DFT results

| compound | space group | system | functional | result |
|---|---|---|---|---|
| K2NaNi3O6 | P-1 | - | r2SCAN | volume 14 Å³ per atom |
| trigonal BaFeTeO₆ | P312 | - | r²SCAN+U | nearest neighbours (Te–O) 1.93 Å; nearest neighbours (Fe–O) 1.96 Å; nearest neighbours (Ba–O) 2.70 Å |
| La2YRh9 | R-3m | - | r2SCAN | states at the Fermi level per eV per atom of its element (La 5d) 0.28; states at the Fermi level per eV per atom of its element (La 4f) 0.049; states at the Fermi level per eV per atom of its element (Y 4d) 0.42; states at the Fermi level per eV per atom of its element (Rh 4d) 1.08 |
| monoclinic barium palladium platinum chloride (Ba₄PdPtCl₂) | P2/m | - | r²SCAN+rVV10 | electrons per atom (filled shells, Cl 3p) 5.8; band centre from the Fermi level (filled shells, Cl 3p) -5.97 eV |
| orthorhombic intermetallic TiNi₂Pd₃ | Cmmm | - | r2SCAN | states at the Fermi level per eV per atom of its element (Ti 3d) 0.61; states at the Fermi level per eV per atom of its element (Ni 3d) 1.21; states at the Fermi level per eV per atom of its element (Pd 4d) 0.36 |
| tetragonal Rb₅AuO₂Se | P4/mmm | - | r²SCAN+rVV10 | distance to the next valence band 0.00 eV |
| monoclinic CaGaSbO₅ | C2/c | valence-band holes | HSE06+SOC | highest power factor over relaxation time (300 K) 13 ×10¹⁰ W/(m K² s); highest power factor over relaxation time (600 K) 22 ×10¹⁰ W/(m K² s); highest power factor over relaxation time (900 K) 25 ×10¹⁰ W/(m K² s) |
| full-Heusler Ru₂TiSn | - | (111) surface plane, terminated by half a layer of Ti, with Ru beneath, from the bulk band edges | HSE06 | surface electron affinity 2.3 eV |